Simulation summary

[r²SCAN] intermetallic TiIr3Ga2 (P4/mmm, No. 123): electron occupation of the 3d subshell per titanium atom = 2.7, titanium 3d band centre (filled states only, Fermi level at zero) = -2.79 eV, electron occupation of the 5d subshell per iridium atom = 8.1, iridium 5d band centre (filled states only, Fermi level at zero) = -3.34 eV, electron occupation of the 4s subshell per gallium atom = 1.0, gallium 4s band centre (filled states only, Fermi level at zero) = -8.45 eV
[r²SCAN] ZnAlF6 (R-3): electron occupation of the 3d subshell per zinc atom = 9.7, zinc 3d band centre (filled states only, Fermi level at zero) = -3.90 eV, electron occupation of the 3p subshell per aluminum atom = 0.4, aluminum 3p band centre (filled states only, Fermi level at zero) = -3.27 eV, electron occupation of the 2p subshell per fluorine atom = 5.6, fluorine 2p band centre (filled states only, Fermi level at zero) = -2.04 eV
[r²SCAN] intermetallic NiPd2Zn9 (P-1, No. 2): electron occupation of the 3d subshell per nickel atom = 9.1, nickel 3d band centre (filled states only, Fermi level at zero) = -1.61 eV, electron occupation of the 4d subshell per palladium atom = 9.6, palladium 4d band centre (filled states only, Fermi level at zero) = -3.43 eV, electron occupation of the 3d subshell per zinc atom = 10, zinc 3d band centre (filled states only, Fermi level at zero) = -7.79 eV
[r²SCAN+rVV10] Ba3In2As4 (C2/c): electron occupation of the 5p subshell per barium atom = 6.0, barium 5p band centre (filled states only, valence band top at zero) = -13.41 eV, electron occupation of the 5s subshell per indium atom = 1.1, indium 5s band centre (filled states only, valence band top at zero) = -5.96 eV, electron occupation of the 5p subshell per indium atom = 1.9, electron occupation of the 4s subshell per arsenic atom = 1.7
[r²SCAN+rVV10] Cs2LiTiSb2 (Ibam): electron occupation of the 5p subshell per antimony atom = 4.4, antimony 5p band centre (filled states only, valence band top at zero) = -1.61 eV
[r²SCAN+U] ClFe3Na2O14P4Rb (C2/c, No. 15): electron occupation of the 4p subshell per rubidium atom = 6.0, rubidium 4p band centre (filled states only, valence band top at zero) = -10.32 eV, electron occupation of the 3d subshell per iron atom = 6.2, iron 3d band centre (filled states only, valence band top at zero) = -3.25 eV, electron occupation of the 3p subshell per phosphorus atom = 1.1, phosphorus 3p band centre (filled states only, valence band top at zero) = -6.81 eV
[r²SCAN] intermetallic Mn5FeRh6 (Immm, No. 71): electron occupation of the 3d subshell per manganese atom = 5.5, manganese 3d band centre (filled states only, Fermi level at zero) = -2.79 eV, electron occupation of the 3d subshell per iron atom = 6.4, iron 3d band centre (filled states only, Fermi level at zero) = -3.89 eV, electron occupation of the 4d subshell per rhodium atom = 8.5, rhodium 4d band centre (filled states only, Fermi level at zero) = -2.68 eV
[r²SCAN+rVV10] F10Se2Sr (C2/c, No. 15): electron occupation of the 4p subshell per selenium atom = 1.7, selenium 4p band centre (filled states only, valence band top at zero) = -5.43 eV, electron occupation of the 2p subshell per fluorine atom = 5.5, fluorine 2p band centre (filled states only, valence band top at zero) = -2.85 eV
[r²SCAN] intermetallic Co3Ni2Ga3 (Pm, No. 6): electron occupation of the 4p subshell per gallium atom = 2.6, gallium 4p band centre (filled states only, Fermi level at zero) = -4.54 eV
[r²SCAN] La4Au2O (Cmce): electron occupation of the 5d subshell per lanthanum atom = 2.1, lanthanum 5d band centre (filled states only, Fermi level at zero) = -1.95 eV, electron occupation of the 4f subshell per lanthanum atom = 0.2, lanthanum 4f band centre (filled states only, Fermi level at zero) = -2.59 eV, electron occupation of the 5d subshell per gold atom = 9.5, gold 5d band centre (filled states only, Fermi level at zero) = -4.97 eV
[r²SCAN+U] Tl2Np2O7 (C2/m): electron occupation of the 5f subshell per neptunium atom = 3.6, neptunium 5f band centre (filled states only, valence band top at zero) = -1.72 eV, electron occupation of the 2p subshell per oxygen atom = 4.5, oxygen 2p band centre (filled states only, valence band top at zero) = -2.60 eV
[r²SCAN] PbC4O4 (I41/amd): electron occupation of the 6s subshell per lead atom = 2.0, lead 6s band centre (filled states only, valence band top at zero) = -5.11 eV, electron occupation of the 6p subshell per lead atom = 0.8, lead 6p band centre (filled states only, valence band top at zero) = -4.14 eV, electron occupation of the 2p subshell per carbon atom = 2.3, carbon 2p band centre (filled states only, valence band top at zero) = -5.13 eV
[r²SCAN] intermetallic TbRhSn (P-62m, No. 189): electron occupation of the 5p subshell per tin atom = 2.7, tin 5p band centre (filled states only, Fermi level at zero) = -2.77 eV
[r²SCAN] AsCu2LaSb (P4/nmm, No. 129): electron occupation of the 4p subshell per arsenic atom = 3.7, arsenic 4p band centre (filled states only, Fermi level at zero) = -3.84 eV
[r²SCAN] Sc2Ni2Si (scandium nickel silicide) (C2/c, No. 15): electron occupation of the 3d subshell per scandium atom = 1.9, scandium 3d band centre (filled states only, Fermi level at zero) = -2.18 eV, electron occupation of the 3d subshell per nickel atom = 8.9, nickel 3d band centre (filled states only, Fermi level at zero) = -2.37 eV, electron occupation of the 3p subshell per silicon atom = 3.4, silicon 3p band centre (filled states only, Fermi level at zero) = -3.56 eV
[r²SCAN] AuSe (gold selenide) (C2/c, No. 15): electron occupation of the 5d subshell per gold atom = 9.5, gold 5d band centre (filled states only, Fermi level at zero) = -4.31 eV, electron occupation of the 4p subshell per selenium atom = 4.5, selenium 4p band centre (filled states only, Fermi level at zero) = -3.94 eV
[r²SCAN] LaNi2GaP (P4/nmm): electron occupation of the 5d subshell per lanthanum atom = 2.3, lanthanum 5d band centre (filled states only, Fermi level at zero) = -2.89 eV, electron occupation of the 4f subshell per lanthanum atom = 0.2, lanthanum 4f band centre (filled states only, Fermi level at zero) = -1.96 eV, electron occupation of the 3d subshell per nickel atom = 8.9, nickel 3d band centre (filled states only, Fermi level at zero) = -1.88 eV
[r²SCAN+U] olivine-type AsLiMnO4: electron occupation of the 2p subshell per oxygen atom = 5.1, oxygen 2p band centre (filled states only, valence band top at zero) = -3.74 eV
[r²SCAN] antiperovskite CNi3Zn: electron occupation of the 3d subshell per nickel atom = 8.8, nickel 3d band centre (filled states only, Fermi level at zero) = -2.11 eV, electron occupation of the 3d subshell per zinc atom = 10, zinc 3d band centre (filled states only, Fermi level at zero) = -7.25 eV, electron occupation of the 2p subshell per carbon atom = 3.6, carbon 2p band centre (filled states only, Fermi level at zero) = -5.82 eV
[r²SCAN+U] CsMnO4P (Pna21, No. 33): electron occupation of the 2p subshell per oxygen atom = 5.2, oxygen 2p band centre (filled states only, valence band top at zero) = -3.32 eV
[r²SCAN] Mo2Cr4Al3C3 (molybdenum chromium aluminum carbide) (C2/c, No. 15): electron occupation of the 2p subshell per carbon atom = 3.2, carbon 2p band centre (filled states only, Fermi level at zero) = -5.27 eV
[r²SCAN] Mn4AuGaC2 (manganese gold gallium carbide) (P-6m2, No. 187): electron occupation of the 3d subshell per manganese atom = 5.6, manganese 3d band centre (filled states only, Fermi level at zero) = -3.10 eV, electron occupation of the 5d subshell per gold atom = 9.7, gold 5d band centre (filled states only, Fermi level at zero) = -4.86 eV, electron occupation of the 4s subshell per gallium atom = 1.2, gallium 4s band centre (filled states only, Fermi level at zero) = -6.92 eV
[r²SCAN] FLaO3Se (P21/c, No. 14): electron occupation of the 2p subshell per oxygen atom = 4.8, oxygen 2p band centre (filled states only, valence band top at zero) = -2.31 eV, electron occupation of the 2p subshell per fluorine atom = 5.5, fluorine 2p band centre (filled states only, valence band top at zero) = -3.04 eV
[r²SCAN] intermetallic ScZnGa2 (Cmcm, No. 63): electron occupation of the 4p subshell per gallium atom = 2.7, gallium 4p band centre (filled states only, Fermi level at zero) = -3.52 eV